Calculated properties

With DFT-HSE06, we obtain for LaCe3Ac2N6 (C2/m) a size of the largest magnetic moment inside any cerium atomic sphere of 0.85 μB.
Calculations on Tl₅MnBr₈ (C2, No. 5) with DFT-HSE06 yield a size of the largest magnetic moment inside any manganese atomic sphere of 4.50 μB.